Simulation summary

- Ge2LaMnSc (I-4m2, #119): DFT (r2SCAN) n(La 5d) per atom summed over filled states 2.1, mean energy of the filled lanthanum 5d states measured from the Fermi level -2.16 eV, n(La 4f) per atom summed over filled states 0.2, mean energy of the filled lanthanum 4f states measured from the Fermi level -1.39 eV, n(Sc 3d) per atom summed over filled states 1.9, mean energy of the filled scandium 3d states measured from the Fermi level -1.72 eV
- AlFeOsTa (F-43m, #216): DFT (r2SCAN) n(Al 3p) per atom summed over filled states 2.4, occupied Al 3p band center relative to the valence band maximum -3.94 eV
- CoPdSnTi (F-43m, #216): DFT (r2SCAN) n(Sn 5s) per atom summed over filled states 1.3, mean energy of the filled tin 5s states measured from the Fermi level -9.12 eV, n(Sn 5p) per atom summed over filled states 3.2, mean energy of the filled tin 5p states measured from the Fermi level -4.30 eV
- InPd9Ti2 (P4/mmm, #123): DFT (r2SCAN) n(Ti 3d) per atom summed over filled states 2.6, mean energy of the filled titanium 3d states measured from the Fermi level -2.54 eV, n(Pd 4d) per atom summed over filled states 9.3, mean energy of the filled palladium 4d states measured from the Fermi level -2.97 eV, n(In 5s) per atom summed over filled states 1.2, mean energy of the filled indium 5s states measured from the Fermi level -5.72 eV
- Al4IrPtSc2 (Amm2, #38): DFT (r2SCAN) n(Al 3p) per atom summed over filled states 2.3, mean energy of the filled aluminum 3p states measured from the Fermi level -3.29 eV
- LiNbO6U (P21/c, #14): DFT (r2SCAN) n(O 2p) per atom summed over filled states 4.6, occupied O 2p band center relative to the valence band maximum -2.20 eV
- F6NaPbRh (P42nm, #102): DFT (r2SCAN) n(Pb 6s) per atom summed over filled states 1.9, occupied Pb 6s band center relative to the valence band maximum -5.62 eV, n(Pb 6p) per atom summed over filled states 0.6, occupied Pb 6p band center relative to the valence band maximum -4.95 eV, n(Rh 4d) per atom summed over filled states 7.1, occupied Rh 4d band center relative to the valence band maximum -1.84 eV
- NaMg2RuH7 (P63/mmc): DFT (r2SCAN) n(Ru 4d) per atom summed over filled states 7.8, occupied Ru 4d band center relative to the valence band maximum -1.21 eV, n(H 1s) per atom summed over filled states 1.4, occupied H 1s band center relative to the valence band maximum -2.86 eV
- CuLa2Pt3 (Fmmm, #69): DFT (r2SCAN) n(La 5d) per atom summed over filled states 2.0, mean energy of the filled lanthanum 5d states measured from the Fermi level -3.17 eV, n(La 4f) per atom summed over filled states 0.2, mean energy of the filled lanthanum 4f states measured from the Fermi level -2.49 eV, n(Pt 5d) per atom summed over filled states 9.0, mean energy of the filled platinum 5d states measured from the Fermi level -3.28 eV
- AgCuOS (P21/m): DFT (r2SCAN) n(Ag 4d) per atom summed over filled states 9.7, mean energy of the filled silver 4d states measured from the Fermi level -3.70 eV, n(Cu 3d) per atom summed over filled states 9.2, mean energy of the filled copper 3d states measured from the Fermi level -2.86 eV, n(O 2p) per atom summed over filled states 5.1, mean energy of the filled oxygen 2p states measured from the Fermi level -4.17 eV
- Br6KLiPt (P312, #149): r2SCAN+rVV10 n(K 3p) per atom summed over filled states 6.0, occupied K 3p band center relative to the valence band maximum -12.23 eV, n(Pt 5d) per atom summed over filled states 8.2, occupied Pt 5d band center relative to the valence band maximum -3.38 eV, n(Br 4p) per atom summed over filled states 5.4, occupied Br 4p band center relative to the valence band maximum -1.56 eV
- Y3NpPu2N6 (C2/m): DFT (r2SCAN) n(Pu 6d) per atom summed over filled states 1.7, mean energy of the filled plutonium 6d states measured from the Fermi level -3.12 eV, n(Pu 5f) per atom summed over filled states 5.1, mean energy of the filled plutonium 5f states measured from the Fermi level -1.23 eV, n(N 2p) per atom summed over filled states 4.0, mean energy of the filled nitrogen 2p states measured from the Fermi level -3.16 eV
- Cl2H8N2O2Pt (P21/m, #11): r2SCAN+rVV10 n(N 2p) per atom summed over filled states 4.2, occupied N 2p band center relative to the valence band maximum -6.17 eV, n(H 1s) per atom summed over filled states 0.4, occupied H 1s band center relative to the valence band maximum -6.73 eV, n(Pt 5d) per atom summed over filled states 7.8, occupied Pt 5d band center relative to the valence band maximum -3.33 eV
- L21 Ag2InTb: DFT (r2SCAN) n(Tb 5d) per atom summed over filled states 2.4, mean energy of the filled terbium 5d states measured from the Fermi level -2.33 eV, n(Ag 4d) per atom summed over filled states 9.7, mean energy of the filled silver 4d states measured from the Fermi level -5.20 eV, n(In 5s) per atom summed over filled states 1.2, mean energy of the filled indium 5s states measured from the Fermi level -5.96 eV
- Br8Cs3Cu2Mn (P-3m1, #164): r2SCAN+U+rVV10 n(Br 4p) per atom summed over filled states 5.6, mean energy of the filled bromine 4p states measured from the Fermi level -2.53 eV
- AcCeS6U (P-31c, #163): r2SCAN+rVV10 n(U 6d) per atom summed over filled states 2.6, n(U 5f) per atom summed over filled states 2.8, occupied U 5f band center relative to the valence band maximum -0.92 eV, n(S 3p) per atom summed over filled states 4.4, occupied S 3p band center relative to the valence band maximum -1.95 eV
- C4RuSc3 (Immm, #71): DFT (r2SCAN) n(Sc 3d) per atom summed over filled states 1.8, mean energy of the filled scandium 3d states measured from the Fermi level -3.25 eV, n(Ru 4d) per atom summed over filled states 7.1, mean energy of the filled ruthenium 4d states measured from the Fermi level -2.95 eV, n(C 2p) per atom summed over filled states 3.3, mean energy of the filled carbon 2p states measured from the Fermi level -4.75 eV
- Ir3Nb2Rh3 (Pmmm, #47): DFT (r2SCAN) n(Nb 4d) per atom summed over filled states 4.1, mean energy of the filled niobium 4d states measured from the Fermi level -3.55 eV, n(Rh 4d) per atom summed over filled states 8.2, mean energy of the filled rhodium 4d states measured from the Fermi level -3.20 eV, n(Ir 5d) per atom summed over filled states 7.8, mean energy of the filled iridium 5d states measured from the Fermi level -3.48 eV
- Ba2MoN4Zn (Pmmn, #59): DFT (r2SCAN) n(N 2p) per atom summed over filled states 4.4, occupied N 2p band center relative to the valence band maximum -2.08 eV
- Ba4CrNb3O12 (Im-3m, #229): r2SCAN+U n(O 2p) per atom summed over filled states 5.0, mean energy of the filled oxygen 2p states measured from the Fermi level -5.27 eV
- Cr2GdLiO8 (I-4m2, #119): DFT (r2SCAN) n(O 2p) per atom summed over filled states 4.7, occupied O 2p band center relative to the valence band maximum -2.07 eV
- Cu3SeTe3Ti (R3m, #160): r2SCAN+rVV10 n(Te 5p) per atom summed over filled states 4.5, mean energy of the filled tellurium 5p states measured from the Fermi level -2.62 eV, n(Se 4p) per atom summed over filled states 4.7, mean energy of the filled selenium 4p states measured from the Fermi level -3.14 eV
- MoNb6Ru5 (Immm, #71): DFT (r2SCAN) n(Nb 4d) per atom summed over filled states 4.0, mean energy of the filled niobium 4d states measured from the Fermi level -3.32 eV, n(Mo 4d) per atom summed over filled states 5.4, mean energy of the filled molybdenum 4d states measured from the Fermi level -2.84 eV, n(Ru 4d) per atom summed over filled states 7.2, mean energy of the filled ruthenium 4d states measured from the Fermi level -3.43 eV
- Ti6WZn5 (Cmmm, #65): DFT (r2SCAN) n(Ti 3d) per atom summed over filled states 3.1, mean energy of the filled titanium 3d states measured from the Fermi level -1.38 eV, n(W 5d) per atom summed over filled states 5.4, mean energy of the filled tungsten 5d states measured from the Fermi level -1.71 eV, n(Zn 3d) per atom summed over filled states 9.9, mean energy of the filled zinc 3d states measured from the Fermi level -7.14 eV
- MgO16Ti3V5 (P1, #1): r2SCAN+U n(Ti 3d) per atom summed over filled states 1.9, occupied Ti 3d band center relative to the valence band maximum -5.11 eV, n(V 3d) per atom summed over filled states 3.0, occupied V 3d band center relative to the valence band maximum -3.30 eV, n(O 2p) per atom summed over filled states 4.9, occupied O 2p band center relative to the valence band maximum -4.37 eV
- Co2FeSi (P4/mmm, #123): DFT (r2SCAN) n(Co 3d) per atom summed over filled states 7.9, mean energy of the filled cobalt 3d states measured from the Fermi level -2.97 eV, n(Fe 3d) per atom summed over filled states 6.6, mean energy of the filled iron 3d states measured from the Fermi level -3.95 eV, n(Si 3p) per atom summed over filled states 3.1, mean energy of the filled silicon 3p states measured from the Fermi level -5.56 eV
- Cl6InThTl (P-31c, #163): r2SCAN+rVV10 n(Tl 6s) per atom summed over filled states 2.0, occupied Tl 6s band center relative to the valence band maximum -3.41 eV, n(Tl 6p) per atom summed over filled states 0.6, n(In 5s) per atom summed over filled states 2.0, occupied In 5s band center relative to the valence band maximum -1.55 eV, n(In 5p) per atom summed over filled states 0.7
- AcF8H2Hg (P-1, #2): DFT (r2SCAN) n(Hg 5d) per atom summed over filled states 9.5, occupied Hg 5d band center relative to the valence band maximum -4.94 eV, n(Ac 6d) per atom summed over filled states 0.8, occupied Ac 6d band center relative to the valence band maximum -2.66 eV, n(Ac 5f) per atom summed over filled states 0.4, occupied Ac 5f band center relative to the valence band maximum -2.13 eV
- WRe3Be8 (P3m1): DFT (r2SCAN) n(W 5d) per atom summed over filled states 4.8, mean energy of the filled tungsten 5d states measured from the Fermi level -3.41 eV, n(Re 5d) per atom summed over filled states 5.8, mean energy of the filled rhenium 5d states measured from the Fermi level -3.63 eV
- K8PbTe6 (I-42m, #121): r2SCAN+rVV10 n(K 3p) per atom summed over filled states 6.0, mean energy of the filled potassium 3p states measured from the Fermi level -14.22 eV, n(Pb 6s) per atom summed over filled states 1.9, mean energy of the filled lead 6s states measured from the Fermi level -7.68 eV, n(Pb 6p) per atom summed over filled states 1.9, n(Te 5s) per atom summed over filled states 1.8
- K2MnRh2S6 (C2/m, #12): DFT (r2SCAN) n(S 3p) per atom summed over filled states 4.7, occupied S 3p band center relative to the valence band maximum -2.99 eV
- Ca5O14P3 (P63/m, #176): DFT (r2SCAN) n(P 3p) per atom summed over filled states 1.0, mean energy of the filled phosphorus 3p states measured from the Fermi level -6.13 eV, n(O 2p) per atom summed over filled states 5.0, mean energy of the filled oxygen 2p states measured from the Fermi level -3.93 eV